{"compound": "BaSnS3", "space_group": "Pnma", "method": "r²SCAN+rVV10", "average Bader charge of Ba [e]": 1.48, "average Bader charge of Sn [e]": 1.68, "average Bader charge of S [e]": -1.05}
{"compound": "IrAgIn4", "space_group": "I4/mcm, tetragonal", "method": "DFT (r2SCAN)", "average Bader charge of Ir [e]": -1.24, "average Bader charge of Ag [e]": -0.22, "average Bader charge of In [e]": 0.37}